First-principles data

When Cd2HfTiO6 (R3, No. 146) is calculated with DFT (PBE), the unit-cell volume (hexagonal axes) is 386.1 Å³ and the number of atoms in the cell is 30.
When TlFeOF2 (P4/mmm, No. 123) is calculated with r2SCAN+U, the cell volume V (5 atoms) is 68.05 Å³.
We ran CHGNet 0.3.0 (machine-learned potential) on wurtzite-derived ZnSiN2 and found that its cell volume V is 169.0 Å³ and its number of formula units Z is 4.
When ScZrTi2As2 (I4mm, No. 107) is calculated with DFT (r2SCAN), the unit cell volume is 213.4 Å³ and the number of atoms in the cell is 12.
When MgZn3Si4As8 (P1, No. 1) is calculated with DFT (r2SCAN), the conventional cell volume is 351.9 Å³, the number of atoms in the cell is 16 and the volume per atom is 21.99 Å³.
When orthorhombic perovskite MgTiO3 is calculated with hybrid DFT (HSE06), the unit-cell volume is 195.2 Å³ and the number of formula units Z is 4.
When NbTaCSi (Pmm2) is calculated with DFT (LDA), the unit-cell volume is 56.11 Å³ and the number of atoms in the cell is 4.
When AlSb (Cmcm) is calculated with WC, the cell volume V (Z = 4) is 184.0 Å³.
When Mg2Zn2SSe3 (Pmm2, No. 25) is calculated with PET-MAD-S 1.6 (machine-learned potential), the unit-cell volume (8 atoms) is 188.6 Å³.
When YZrZn2 (Fm-3m, No. 225) is calculated with DFT (r2SCAN), the cell volume (16 atoms) is 325.6 Å³.
When Y3AsP2 (Immm, No. 71) is calculated with DFT (PBEsol), the unit cell volume (Z = 2) is 270.8 Å³ and the volume per atom is 22.57 Å³.
When Ni2RhAl5 (Imm2) is calculated with DFT (PBEsol), the volume of the unit cell (16 atoms) is 209.4 Å³ and the volume per atom is 13.09 Å³.